DFT results

CoSrO6Br (space group P312, no. 149); PET-MAD-S 1.6+D3(BJ) (machine-learned potential); unit cell volume: 110.4 Å³; number of atoms in the cell: 9; volume per atom: 12.27 Å³
NiAs-type SnIr; r2SCAN meta-GGA; unit cell volume: 77.76 Å³; number of atoms in the cell: 4
V2MgBa2O8 (space group R-3m, no. 166); PET-OMat-S+D3(BJ) (machine-learned potential); unit cell volume (hexagonal axes, Z = 3): 582.3 Å³
SiPd (space group I-4m2, no. 119); r2SCAN meta-GGA; unit cell volume (4 atoms): 62.24 Å³; volume per atom: 15.56 Å³
In2Rh3S2 shandite; r2SCAN meta-GGA; unit cell volume (hexagonal axes): 374.1 Å³; number of formula units Z: 3
HgMgSe2 (space group I-42d, no. 122); PET-OMat-S (machine-learned potential); unit cell volume: 460.5 Å³; number of formula units Z: 4
GaAl5Mn2 (space group Pnnm, no. 58); MACE-MPA-0 (machine-learned potential); unit cell volume: 257.8 Å³; number of formula units Z: 2
Sn3PbIr2Ge2 (space group P21, no. 4); r2SCAN meta-GGA; unit cell volume (16 atoms): 342.1 Å³
Mg3ZnO4 (space group Cmmm); PBEsol+D3(BJ); unit cell volume: 149.0 Å³; number of formula units Z: 2; volume per atom: 9.314 Å³
In2FeZr6 (space group P-62m, no. 189); r2SCAN meta-GGA; unit cell volume: 195.3 Å³; number of formula units Z: 1
Cu2PbGeS2Se2 (space group C2); r2SCAN meta-GGA; unit cell volume: 362.5 Å³; number of atoms in the cell: 16; volume per atom: 22.65 Å³
Al6Ga3Co2Sr (space group P6/mmm, no. 191); r2SCAN meta-GGA; unit cell volume (12 atoms): 207.6 Å³; volume per atom: 17.30 Å³
Bi2O2Te (space group I4/mmm, no. 139); r2SCAN meta-GGA; unit cell volume (Z = 2): 203.9 Å³
Co3W2Si Laves phase; DFT (PBE); unit cell volume: 145.3 Å³; number of atoms in the cell: 12
TiNH (space group F-43m); TPSS; unit cell volume (12 atoms): 102.1 Å³; volume per atom: 8.511 Å³
HgAgCsS2 (space group Cmme, no. 67); r2SCAN+rVV10; unit cell volume (Z = 4): 556.8 Å³; volume per atom: 27.84 Å³